Simulation summary

Al2CS (space group P-4m2), external pressure of 4.5 GPa | LDA | V/N: 14.3 Å^3/atom
I4InNaRb2 (space group P2/m) | r²SCAN+SOC | V/N: 44.5 Å^3/atom
Ag4BrCl2I (space group Aem2) | GFN1-xTB (tight binding) | V/N: 30.7 Å^3/atom
MnNbO6Sr2 (space group Fm-3m), initial space group I4/mmm | MACE-MPA-0 (machine-learned potential) (remark: doubtful: the cell's symmetry or starting geometry may have kept it from a lower structure) | V/N: 13.1 Å^3/atom